crystal & symmetry & method & remark & magnetic moment [μB per atom] \\
\hline
K$_3$WN$_3$ & Cmcm & r²SCAN & - & 0.00 \\
SrTaSO7 & P1 & r²SCAN & - & 0.00 \\
ordered Mg$_{0.25}$Zn$_{0.75}$O & R3m & r2SCAN+rVV10 & - & 0.00 \\
Hf$_2$VS$_2$Se$_4$ & P-3m1 & LDA & - & 0.12 \\
Cu2CdSnSe3S & Cm & r²SCAN & - & 0.00 \\
LiHoCdP2 & P4/nmm & r²SCAN & 4f moments left out & 0.00 \\
Ca7Mg2Te4Se5 & Imm2 & r²SCAN & - & 0.00 \\
KSmTe$_2$ & R-3m & GGA-PBEsol & - & 1.25 \\